crystal & symmetry & functional & unit-cell volume (20 atoms) [Å³] \\
\hline
Mn3Sn2 & Pnma & DFT (PBEsol) & 316.0 \\